Q: What does DFT-r2SCAN give for Ba3RhZn2 (space group Pnma)?
A: The ρ × λ (worst axis) is 58.6 ×10⁻¹⁶ Ω m².

Task: estimate the DFT-r2SCAN result for TiNb2B2 (space group P4/mbm).
Answer: ρ × λ (worst axis) 11.3 ×10⁻¹⁶ Ω m²

Q: What does DFT-r2SCAN give for Sc2Zr3 (space group R-3m)?
A: The ρ × λ (worst axis) is 19.1 ×10⁻¹⁶ Ω m².

Task: estimate the DFT-r2SCAN result for Ba2CaGa2 (space group R-3m).
Answer: ρ × λ (worst axis) 50.5 ×10⁻¹⁶ Ω m²

Q: What does DFT-r2SCAN give for ScPtGaSi (space group Amm2)?
A: The ρ × λ (worst axis) is 25.6 ×10⁻¹⁶ Ω m².

Q: What does DFT-r2SCAN give for Sc3PdZn3Ge2 (space group P-62m)?
A: The ρ × λ (worst axis) is 35.3 ×10⁻¹⁶ Ω m².

Q: What does DFT-r2SCAN give for NbO2 (space group P-1)?
A: The ρ × λ (worst axis) is 147 ×10⁻¹⁶ Ω m².

Q: What does DFT-r2SCAN give for Y3Mg3Pd2Al (space group P-62m)?
A: The ρ × λ (worst axis) is 30.1 ×10⁻¹⁶ Ω m².

Q: What does DFT-r2SCAN give for LaCo2Si (space group Cmcm)?
A: The ρ × λ (worst axis) is 39.3 ×10⁻¹⁶ Ω m² and the transport spin polarization is -16 %.

Task: estimate the DFT-r2SCAN result for ZrMnFe (space group Pm).
Answer: ρ × λ (worst axis) 34.3 ×10⁻¹⁶ Ω m² and transport spin polarization 28 %

Task: estimate the DFT-r2SCAN result for Mg2Pd9Au (space group P4/mmm).
Answer: ρ × λ (worst axis) 11.5 ×10⁻¹⁶ Ω m²

Q: What does DFT-r2SCAN give for Ca3Pd2Sb3 (space group Cmcm)?
A: The ρ × λ (worst axis) is 57.9 ×10⁻¹⁶ Ω m².

Task: estimate the DFT-r2SCAN result for SrPdIn5 (space group P4/mmm).
Answer: ρ × λ (worst axis) 18.6 ×10⁻¹⁶ Ω m²

Q: What does DFT-r2SCAN give for WNi2RhPt2 (space group Pmc21)?
A: The ρ × λ (worst axis) is 18.5 ×10⁻¹⁶ Ω m² and the transport spin polarization is 5 %.

Q: What does DFT-r2SCAN give for Sc3Zr5 (space group Cmmm)?
A: The ρ × λ (worst axis) is 15.1 ×10⁻¹⁶ Ω m².

Task: estimate the DFT-r2SCAN result for Pd2AsO4 (space group P-1).
Answer: ρ × λ (worst axis) 191 ×10⁻¹⁶ Ω m² and transport spin polarization -34 %